Calculated properties

formula; symmetry; case; method; remark; result
m-HfO2; -; missing oxygen atom adjacent to carbon substituting for oxygen (V(O)–C(O)); hybrid DFT (HSE06); C_O–v_O(+6) may not be converged; "(+4/+6) thermodynamic transition level above the valence band edge 2.35 eV; (+4/+6) thermodynamic transition level below the conduction band edge 3.33 eV"
SrMgSbF; No. 129; cobalt substituting for magnesium (Co(Mg)); hybrid DFT (HSE06); -; "(-1/0) thermodynamic transition level above the valence band edge 0.97 eV; (-1/0) thermodynamic transition level below the conduction band edge 0.71 eV"
BaGa(BO3)F2; No. 176; missing oxygen atom (V(O)); hybrid DFT (HSE06); further charges may be stable; "(0/+2) thermodynamic transition level above the valence band edge 3.37 eV; (0/+2) thermodynamic transition level below the conduction band edge 3.85 eV"
Rb2Ag4S3; No. 12; cadmium substituting for silver (Cd(Ag)), Wyck. 4i, x/a = 0.49, y/b = 0, z/c = 0.63; hybrid DFT (HSE06); -; "(0/+1) thermodynamic transition level above the valence band edge 0.92 eV; (0/+1) thermodynamic transition level below the conduction band edge 0.02 eV"
HgCd3Se4; No. 215; hydrogen at an interstitial site (H(i)); hybrid DFT (HSE06); -; "(0/+1) thermodynamic transition level above the valence band edge 1.07 eV; (0/+1) thermodynamic transition level below the conduction band edge 0.00 eV"
α-Si3N4; P31c; S on N's site, site 6c at 0.0 0.69 0.04; r2SCAN with HSE06 band edges; -; "(-2/-1) thermodynamic transition level above the valence band edge 4.83 eV; (-2/-1) thermodynamic transition level below the conduction band edge 1.30 eV; (-3/-2) thermodynamic transition level above the valence band edge 5.21 eV; (-3/-2) thermodynamic transition level below the conduction band edge 0.92 eV"
fergusonite TbTaO4; -; cobalt substituting for tantalum (Co(Ta)); r2SCAN with HSE06 band edges; 4f levels left out; "(-2/-1) thermodynamic transition level above the valence band edge 2.45 eV; (-2/-1) thermodynamic transition level below the conduction band edge 3.26 eV; (-3/-2) thermodynamic transition level above the valence band edge 3.60 eV; (-3/-2) thermodynamic transition level below the conduction band edge 2.11 eV"
orthorhombic LaYO3; Pnma; Zr on La's site; hybrid DFT (HSE06); further charges may be stable; "(-1/+1) thermodynamic transition level above the valence band edge 4.94 eV; (-1/+1) thermodynamic transition level below the conduction band edge 1.39 eV; (-2/-1) thermodynamic transition level above the valence band edge 5.21 eV; (-2/-1) thermodynamic transition level below the conduction band edge 1.12 eV; (-3/-2) thermodynamic transition level above the valence band edge 5.46 eV; (-3/-2) thermodynamic transition level below the conduction band edge 0.88 eV"
Cs3Y(PO4)2; No. 4; vanadium substituting for yttrium, Wyckoff site 2a, x = 0.16, y = 0.15, z = 0.66; hybrid DFT (HSE06); -; "(+1/+2) thermodynamic transition level above the valence band edge 0.73 eV; (+1/+2) thermodynamic transition level below the conduction band edge 5.52 eV; (0/+1) thermodynamic transition level above the valence band edge 2.05 eV; (0/+1) thermodynamic transition level below the conduction band edge 4.20 eV; (-1/0) thermodynamic transition level above the valence band edge 4.06 eV; (-1/0) thermodynamic transition level below the conduction band edge 2.20 eV"
CdI2-type HfS2; -; phosphorus substituting for sulfur (P(S)); DD-RSH-CAM; -; "(-1/0) thermodynamic transition level above the valence band edge 0.73 eV; (-1/0) thermodynamic transition level below the conduction band edge 1.38 eV"
CuScHfSe4; No. 74; aluminum substituting for hafnium (Al(Hf)); r2SCAN with HSE06 band edges; -; "(-1/0) thermodynamic transition level above the valence band edge 0.01 eV; (-1/0) thermodynamic transition level below the conduction band edge 0.58 eV"
Hf3O3N2; No. 63; chlorine substituting for oxygen (Cl(O)), 8f (0, 0.04, 0.12); r2SCAN with HSE06 band edges; -; "(0/+1) thermodynamic transition level above the valence band edge 3.61 eV; (0/+1) thermodynamic transition level below the conduction band edge 0.97 eV; (-1/0) thermodynamic transition level above the valence band edge 3.79 eV"